DFT results

[r²SCAN] Rh3Te2 in Ibam: average partial charge on rhodium by Bader partitioning = -0.20 e, average partial charge on tellurium by Bader partitioning = 0.30 e
[r²SCAN] Sc2FeAl3 in P6_3/mmc: unscreened plasma frequency = 2.04 eV, rms electron group velocity at E_F = 2.00 ×10⁵ m/s, ρ·λ = 25.4 ×10⁻¹⁶ Ω m², smallest intraband plasma frequency = 1.87 eV, Drude plasma energy (maximum over directions) = 2.35 eV, resistivity scaling figure of merit ρλ for the best axis = 20.0 ×10⁻¹⁶ Ω m²
[HSE06] Na2MnTiF8 in Cmmm: calculated energy band gap = 2.87 eV
[r²SCAN] La3YAu4 in P4/mmm: C11 = 102 GPa, C12 = 60.3 GPa, C13 = 63.5 GPa, C33 = 113 GPa, C44 = 20.2 GPa, C66 = 26.0 GPa
[r²SCAN] Sr2PdO3 in C2/c: incompressibility = 108 GPa
[r²SCAN+rVV10] Cmcm BaPd(010) on R-3m Y2C(0001): work of separation = 1.13 J m⁻², minimum distance across the interface d_min = 2.84 angstrom, ΔΦ (film relative to the substrate) = -1.87 eV
[r²SCAN + spin-orbit coupling] C22H14BrN3 in Cc: valence-band spin splitting = 0.00 meV, conduction-electron spin splitting = 0.00 meV
[SG4] AgAlTe2 in P-4m2: lowest zone-centre optic mode frequency (negative when imaginary) = 35.53 cm⁻¹
[r²SCAN+rVV10] Ba3Zn2As2P2 in C2/m: solar absorptance of an opaque sample = 67 %, visible light transmission (VLT) through a 10 nm film = 41 %, width of the hyperbolic frequency range = 0.14 eV, average imaginary part of the interband relative permittivity (800–2500 nm) = 1.1
[r²SCAN] Y4Mg2C in Cmmm: C44 = 50.7 GPa, C55 = 45.2 GPa, C66 = 52.5 GPa
[r²SCAN + spin-orbit coupling] AgSb(SO4)2 in R-3, holes: Seebeck coefficient at 300 K and a carrier concentration of 1e+18 cm⁻³ = 797 μV/K, Seebeck coefficient at 300 K and a carrier concentration of 1e+19 cm⁻³ = 599 μV/K, Seebeck coefficient at 300 K and a carrier concentration of 1e+20 cm⁻³ = 400 μV/K, Seebeck coefficient at 300 K and a carrier concentration of 1e+21 cm⁻³ = 203 μV/K
[GGA-PBEsol] YScAl2N4 in P2/m, +3.6% biaxial strain in the (001) plane: volume = 11.1 Å3/atom
[r²SCAN+rVV10] Mg2InSb2 in P-3m1: In quadrupolar coupling constant C_Q (absolute value) = 24.2 MHz, highest In NQR frequency = 4.03 MHz, V_zz at the Sb nucleus = 3.95 ×10²¹ V/m², antimony electric field gradient (EFG) asymmetry parameter = 0.00, Sb quadrupolar coupling constant C_Q (absolute value) = 51.8 MHz, highest Sb NQR frequency = 15.6 MHz
[LDA] K2Sc2Bi2Se in I4/mmm, neutral selenium vacancy, 35-atom cell: near-Fermi-level density of states (DOS, window half-width ≈ 0.4 eV) = 0.382 states/eV per atom
[r²SCAN] Zr9Mo4Ni in P6_3/mmc: incompressibility = 134 GPa
[r²SCAN] In2Ga2AsSb3 in P3m1: lowest zone-centre optic mode frequency (negative when imaginary) = 29.55 cm⁻¹